r2SCAN+U predicts that spinel MnCr2O4 has an elastic constant (C11) of 252 GPa, an elastic constant (C12) of 155 GPa and an elastic constant (C44) of 90.9 GPa.